Q: What does r2SCAN give for HfZrCN in P3m1?
A: The bulk elastic modulus is 245 GPa.

Task: estimate the r2SCAN result for NiBe₇B₂ in I4/mmm (NSP calculation).
Answer: bulk elastic modulus 155 GPa

Q: What does r²SCAN+rVV10 give for Si₂CNF in Pca2₁?
A: The bulk elastic modulus is 72 GPa.

Q: What does PET-OMAD-S (machine-learned potential) give for carbon dioxide-V?
A: The bulk elastic modulus is 146 GPa.
Experimentally, it has a bulk modulus of 114 GPa (V (partially collapsed β-cristobalite), EOS fit to data up to 120 GPa, XRD equation of state).

Q: What does r2SCAN give for MgIrZn₂ in Fm3̄m?
A: The bulk elastic modulus is 140 GPa.

Task: estimate the PBEsol result for ordered Cd₀.₅Zn₀.₅S in P3m1.
Answer: bulk elastic modulus 67 GPa

Task: estimate the PET-OMat-S (machine-learned potential) result for Ti3Cu2Al in Pmmn.
Answer: bulk elastic modulus 116 GPa

Q: What does r2SCAN give for SrHgSn in P3m1?
A: The bulk elastic modulus is 39 GPa.

Task: estimate the r²SCAN+rVV10 result for Rb₃AuPb₂Sn₂ in Pmmn.
Answer: bulk elastic modulus 17 GPa

Task: estimate the PBEsol result for Al₃SbAs₂ in I4̄m2.
Answer: bulk elastic modulus 65 GPa

Q: What does SevenNet-0 (machine-learned potential) give for ordered LiAlSi₁.₅Ge₀.₅O₆ in P1?
A: The bulk elastic modulus is 120 GPa.

Q: What does r²SCAN+U give for Al₃BO₆ in Pmn2₁?
A: The bulk elastic modulus is 194 GPa.